DFT results

Ba₂MgCu₃Sb₄ (P4̄m2) was studied in r²SCAN+rVV10, where its energy above hull equals 15 meV/atom, its cohesive energy equals 3.63 eV/atom, its states at Fermi level equals 0.10 per eV per atom, its unenhanced Sommerfeld coefficient equals 2.4 mJ/(mol K²), its density equals 6.60 g/cm³ and its formation energy with spin-orbit coupling equals -0.641 eV/atom.
AuSi (C2/m) was studied in r²SCAN, where its energy above hull equals 0.0 meV/atom, its cohesive energy equals 4.06 eV/atom, its states at Fermi level equals 0.08 per eV per atom, its unenhanced Sommerfeld coefficient equals 0.38 mJ/(mol K²), its density equals 9.93 g/cm³ and its formation energy with spin-orbit coupling equals -0.038 eV/atom.